First-principles data

DFT-PBE predicts that ZrV2Cu4Si6 (#139) has a volume of the conventional unit cell of 350.7 Å³, a number of formula units Z of 2 and a volume per atom of 13.49 Å³.
r2SCAN+rVV10 predicts that PtSb2S4 (#108) has a cell volume (28 atoms) of 685.2 Å³ and a volume per atom of 24.47 Å³.
DFT (r2SCAN) gives YRhTe (#62) a cell volume of 256.8 Å³ and a number of formula units Z of 4.
rVV10 predicts that AlBSb2 (#38) has a volume of the unit cell of 603.1 Å³ and a number of formula units Z of 6.
DFT-PBEsol predicts that Cu (#225) has a unit cell volume (4 atoms) of 45.37 Å³.
DFT-PBEsol gives Co3NiBeB3 (#6) a conventional cell volume (Z = 1) of 62.16 Å³ and a volume per atom of 7.770 Å³.
hybrid DFT (HSE06) predicts that CsKPdO2 (#12) has a unit cell volume of 382.0 Å³ and a number of atoms in the cell of 20.
WC gives PdAuIn4 (P4/mmm) a unit-cell volume of 137.1 Å³ and a number of atoms in the cell of 6.